DFT results

r2SCAN with HSE06 band edges predicts that substitutional Sn on the Bi site in LuBi₃O₆ (lutetium bismuth oxide) (#148) has a (+/-) charge transition level above the VBM of 2.38 eV and a (+/-) charge transition level below the CBM of 1.07 eV.
r²SCAN predicts that the Ni-Sn compound Ni₈Sn (#139) has a Ni 3d projected DOS at the Fermi level (states/eV per Ni atom) of 1.04, a Sn 5s projected DOS at the Fermi level (states/eV per Sn atom) of 0.084 and a Sn 5p projected DOS at the Fermi level (states/eV per Sn atom) of 0.21.
HSE predicts that TlZn₄Sb₃O₁₂ (#146) has a theoretical Eg^dir of 3.99 eV, a theoretical E_gap with SO coupling of 3.30 eV and a theoretical min. direct gap (incl. SOC) of 3.98 eV.
HSE gives Sr₂GdO₄ (strontium gadolinium oxide) (#55) a hole DOS effective mass of 3.4 m_0 and a 300 K effective density of valence-band states NV of 1.6e+20 cm^-3.
r2SCAN shifted to the HSE06 gap predicts that CuZnV2O7 (C2) has a refractive index (589 nm, nearly ⊥ bc plane) of 1.96, a refractive index at 589 nm for light polarized along b of 2.13 and a refractive index at 589 nm at 7° to the c axis of 2.15.
r2SCAN+rVV10 gives ErH2Cl (P6/mmm) (no spin) a ΔHf of -1.30 eV/atom.
HSE06+D3(BJ) gives HfTaS₃Se (#6) a theoretical energy band gap of 0.00 eV.
r²SCAN gives ScTaIr₂Sb₂ (scandium tantalum iridium antimonide) (#31) an energy above the ground-state hull of 0.0 meV/atom, a cohesive energy per atom of 6.12 eV/atom, a density of 11.62 g cm⁻³ and a formation enthalpy with spin-orbit coupling of -0.887 eV/atom.
r2SCAN+rVV10 gives the tetragonal tantalum dioxide (100)/monoclinic ScAl₃N₄(010) [wurtzite (11-20)] interface a minimum distance across the interface d_min of 1.76 Å.
r2SCAN+rVV10 predicts that the Ba-In-Bi compound Ba₂In₂Bi₃ (#12) has a ΔHf of -0.70 eV/atom.
HSE predicts that O vacancy in 2H-YCuO2 (P63/mmc) has a (2+/+) charge transition level above the VBM of 0.87 eV, a (2+/+) charge transition level below the CBM of 3.08 eV, a (+/0) charge transition level above the VBM of 1.22 eV and a (+/0) charge transition level below the CBM of 2.73 eV.
r2SCAN+rVV10 gives a neutral S monovacancy in AgScP₂S₆ (#163) (in the sulfur-rich limit) an unrelaxed E_form of 2.06 eV and a change in net magnetic moment of 0.0 μ_B.
r²SCAN gives omega-Hf a Hf RMS displacement per axis at 0 K of 0.031 Å.
HSE06+D3(BJ) predicts that 2H-SnS2 (P-3m1) (+0.8% uniaxial strain along [11-20]) has a volume of 21.8 Å^3/atom.
r2SCAN+rVV10 predicts that the (101̄4) surface of CaPbTe₂ (calcium lead telluride) (#166) has a valence band maximum below the vacuum level of 4.65 eV.
r²SCAN gives α-Sn₂P₂O₇ an energy separation between the two highest valence bands of 0.07 eV.
r²SCAN gives Y₃BiO₆ (yttrium bismuth oxide) (#36) (remark: has imaginary modes) a frequency of the most unstable phonon mode of -72 cm⁻¹, a high-frequency edge of the phonon DOS of 611 cm⁻¹ and a highest long-wavelength LO phonon frequency ωLO of 609 cm⁻¹.
HSE06+D3(BJ) predicts that C₃H₅F₅NNb (#33) (remark: without LO-TO splitting) has a highest Γ-point phonon frequency of 3192 cm⁻¹.
HSE06+D3 predicts that Cu₂ZnSiTeSe₃ (#8) has a theoretical Eg^dir of 1.53 eV, a theoretical E_gap with SO coupling of 1.45 eV, a density of 5.60 g cm⁻³ and an E_hull (compound itself excluded from the hull) of 18 meV/atom.
r²SCAN gives the random-alloy phase of Ni₀.₅Pt₀.₅Si (#62) a heat of mixing of 9.5 meV/atom, a symmetric Margules parameter W of 0.076 eV per shared site, a density of 9.48 g cm⁻³ and an excess volume over the linear Vegard interpolation between end members of 1.0 %.
RS-DDH predicts that Zn₂PBr (#122) has a theoretical energy band gap of 3.00 eV.
r²SCAN gives the Sr-Pt-In compound SrPtIn₆ (#123) a ⟨v_F²⟩^(1/2) of 0.93 ×10⁶ m/s, an electron–phonon coupling-weighted log-average phonon energy ħω_log of 8.4 meV, a coupling-weighted RMS phonon energy of 11 meV, an Eliashberg function moment 2∫ω α²F(ω) dω of 48 meV², an energy below which phonons contribute 50% of the EPC constant λ of 9.3 meV and a phonon cutoff energy of 24 meV.
r2SCAN+rVV10 gives Hf₀.₅₆La₀.₃₉Sc₀.₀₅O₁.₇₈ glass (remark: a learned potential made the glass) a density of 7.737 g cm⁻³, a Young's modulus E of 108 GPa, an average cation coordination number of 6.42, a mean bond length of 2.267 Å and an energy of formation from the elements of -3.76 eV/atom.
GGA-PBEsol predicts that ordered Mg₀.₇₅Zn₀.₂₅O (#123) (under uniaxial strain of -1.5% in the [100] direction) has a volume of 9.4 Å^3/atom.